| formula | symmetry | case | functional | remark | result |
|---|---|---|---|---|---|
| Nb₂MoRu | P4/mmm, tetragonal | - | LDA | - | mean density of states in a window of roughly ±0.2 eV centred on EF 0.506 states/eV per atom; mean Fermi velocity ⟨vF⟩ 3.735 10⁵ m/s |
| TaMoS₃Te | P3m1, trigonal | - | rVV10 | doubtful: two programs disagree under rVV10 | mean density of states in a window of roughly ±0.2 eV centred on EF 0.550 states/eV per atom; elastic constant C11 109.9 GPa |
| Ba₃Zn₂ | P3̄m1, trigonal | - | WC | - | mean density of states in a window of roughly ±0.2 eV centred on EF 0.923 states/eV per atom |
| Y₃Pd₂Ga₃Ge | P6̄2m, hexagonal | (101̄0)-oriented surface, slab thickness = 12.7 Å | r2SCAN | - | mean density of states in a window of roughly ±0.2 eV centred on EF 0.455 states/eV per atom |